First-principles data

| formula | symmetry | system | theory | energy difference ΔE with respect to the unstrained lattice [meV per atom] | average in-plane stress (σ_xx + σ_yy)/2 (tensile > 0) [GPa] |
|---|---|---|---|---|---|
| B-V2O5 | C2/c | +4.5% biaxial strain in the (010) plane | r2SCAN+D3(BJ)-ATM | 33.17 | 11.01 |